Calculated properties

According to SCAN+rVV10, Au3Cs3P2 in No. 166 has a volume of the conventional unit cell (hexagonal axes) of 758.5 Å³ and a number of atoms in the cell of 24. At the HSE06 level, ZnTlCsSiTe4 in No. 15 shows a unit-cell volume of 2486 Å³ and a number of formula units Z of 8. At the PBEsol level, CrWCo10 in Cm (remark: doubtful) shows a cell volume V of 256.5 Å³ and a number of formula units Z of 2. At the r²SCAN level, Zn3PtCa4 in No. 25 shows a unit cell volume (8 atoms) of 201.5 Å³ and a volume per atom of 25.19 Å³. According to PBEsol+D3(BJ), ZnSnS2 in No. 156 has a volume of the unit cell (Z = 2) of 172.9 Å³. According to r2SCAN+D3(BJ)-ATM, Zn2Ca3P4 in No. 12 has a unit cell volume (18 atoms) of 359.6 Å³ and a volume per atom of 19.98 Å³. At the r2SCAN+rVV10 level, SnBiGeO5 in No. 1 shows a unit cell volume of 795.5 Å³ and a number of formula units Z of 8. According to PBEsol, alpha-cobalt in No. 194 has a cell volume (2 atoms) of 20.62 Å³. At the r²SCAN level, Sr3Ti2Ta2O12 in R32 shows a cell volume V (hexagonal axes, Z = 3) of 728.5 Å³. At the PBEsol level, In6Rh7PtSc2 in No. 6 shows a cell volume (16 atoms) of 260.7 Å³ and a volume per atom of 16.29 Å³. According to PBEsol, CsNO2 (cesium nitrite) in No. 152 has a cell volume (12 atoms) of 235.0 Å³ and a volume per atom of 19.58 Å³. According to vdW-DF3-opt2, Sb4AsTe7 in No. 164 has a unit cell volume of 376.1 Å³ and a number of formula units Z of 1. At the r²SCAN level, RbCSeF3 in No. 14 shows a unit cell volume (Z = 4) of 520.1 Å³ and a volume per atom of 21.67 Å³. According to r²SCAN, Pd2YSr in No. 123 has a unit cell volume (Z = 1) of 94.12 Å³ and a volume per atom of 23.53 Å³. According to PBEsol, NiAs-type cobalt arsenide has a volume of the unit cell (4 atoms) of 53.23 Å³ and a volume per atom of 13.31 Å³. At the r2SCAN+rVV10 level, Pb2SSe in No. 129 shows a cell volume (8 atoms) of 220.9 Å³. According to r²SCAN, NbBiSr2O6 in No. 123 has a unit cell volume of 151.4 Å³ and a number of formula units Z of 1. At the r²SCAN level, Ta3SiC2 in No. 194 shows a conventional cell volume (Z = 2) of 153.5 Å³. According to PBEsol, Ti2GeSiO8 in No. 82 has a cell volume V of 218.5 Å³ and a number of formula units Z of 2. At the r²SCAN level, CaSr2F6 in No. 71 shows a unit cell volume of 274.3 Å³ and a number of formula units Z of 2. At the PBEsol level, Al4ZnMgO8 in No. 160 shows a unit cell volume (hexagonal axes) of 395.7 Å³, a number of formula units Z of 3 and a volume per atom of 9.422 Å³. According to PBE, Mo2CaB6 in No. 166 has a conventional cell volume (hexagonal axes) of 267.8 Å³, a number of atoms in the cell of 27 and a volume per atom of 9.920 Å³. According to PBEsol, SrTiO3 (strontium titanate) in No. 38 has a volume of the conventional unit cell of 118.2 Å³, a number of atoms in the cell of 10 and a volume per atom of 11.82 Å³. According to vdW-DF2, D019 YAl3 in P63/mmc has a unit cell volume (8 atoms) of 164.8 Å³. At the r²SCAN level, CoReN2 in P63/mmc shows a volume of the unit cell (Z = 2) of 76.40 Å³. According to PBEsol, Ti2ZrN3 in No. 164 has a volume of the conventional unit cell of 60.77 Å³ and a number of atoms in the cell of 6. According to Tersoff (force field), α-cristobalite SiO2 in P41212 has a volume of the unit cell of 183.7 Å³ and a number of atoms in the cell of 12. At the r²SCAN level, Ti3V3C5 in Cm shows a conventional cell volume (22 atoms) of 228.1 Å³. At the PBE level, SnCO4 in No. 125 shows a cell volume V (Z = 2) of 105.7 Å³. According to WC, InScY2N in No. 123 has a unit cell volume of 101.1 Å³ and a number of formula units Z of 1. At the r²SCAN level, Al3CuY3Si2 in No. 189 shows a cell volume (9 atoms) of 172.4 Å³. At the HSE06+D3 level, GeS (germanium monosulfide) in No. 74 shows a unit cell volume (Z = 4) of 214.9 Å³ and a volume per atom of 26.86 Å³.